DFT results

crystal & symmetry & method & result \\
\hline
Cs$_{2}$F$_{7}$Mn$_{2}$Rb & I4/mmm, #139 & r²SCAN+U & energy offset ΔE to the next same-spin valence band 0.00 eV \\
CoCl$_{2}$·4H$_{2}$O & P2$_{1}$/c, #14 & r²SCAN+U+rVV10 & energy offset ΔE to the next same-spin valence band 0.00 eV \\
Mg3ZnV8O16 & C2 & r²SCAN+U & energy offset ΔE to the next same-spin valence band 0.00 eV \\
F$_{6}$Na$_{2}$PuTl & R3, #146 & DFT-r2SCAN & energy offset ΔE to the next same-spin valence band 0.14 eV \\
CsGdMnSe3 & Cmcm & r²SCAN+rVV10 & energy offset ΔE to the next same-spin valence band 0.00 eV \\
CaCoF$_{6}$Mg & P-31c, #163 & r²SCAN+U & energy offset ΔE to the next same-spin valence band 0.00 eV; energy offset to the valence-band maximum of the other spin channel 0.87 eV \\
Br$_{6}$MnZn$_{2}$ & Ibam, #72 & r²SCAN+U+rVV10 & energy offset ΔE to the next same-spin valence band 0.02 eV \\
Rb3AgMn2Br8 & P-3m1 & r²SCAN+U+rVV10 & energy offset ΔE to the next same-spin valence band 0.18 eV \\
CoCuF$_{5}$ & C2/c, #15 & r²SCAN+U & energy offset ΔE to the next same-spin valence band 0.30 eV \\
AmBa$_{2}$O$_{6}$Y & Fm-3m, #225 & DFT-r2SCAN & energy offset ΔE to the next same-spin valence band 0.08 eV \\
Cs2NaRuCl6 & P-3m1 & r²SCAN+rVV10 & energy offset ΔE to the next same-spin valence band 0.03 eV \\
F$_{6}$IrRb$_{2}$ & P-3m1, #164 & DFT-r2SCAN & energy offset ΔE to the next same-spin valence band 0.00 eV \\
Br$_{8}$Co$_{2}$RbTl & P-1, #2 & r²SCAN+U+rVV10 & energy offset ΔE to the next same-spin valence band 0.00 eV \\
Gd3O4Br & Cmcm & DFT-r2SCAN & energy offset ΔE to the next same-spin valence band 0.02 eV \\
FeNa$_{3}$O$_{6}$Pd$_{2}$ & P-1, #2 & r²SCAN+U & energy offset ΔE to the next same-spin valence band 0.15 eV \\
BiNiO$_{6}$Pa & P312, #149 & r²SCAN+U & energy offset ΔE to the next same-spin valence band 0.00 eV \\
BiCl$_{8}$Co$_{2}$Rb & R-3, #148 & r²SCAN+U+rVV10 & energy offset ΔE to the next same-spin valence band 0.06 eV \\
Ag$_{3}$Cl$_{6}$Yb & P-1, #2 & r²SCAN+rVV10 & energy offset ΔE to the next same-spin valence band 0.00 eV \\
K2FeCl4 & P21 & r²SCAN+U+rVV10 & energy offset ΔE to the next same-spin valence band 0.88 eV \\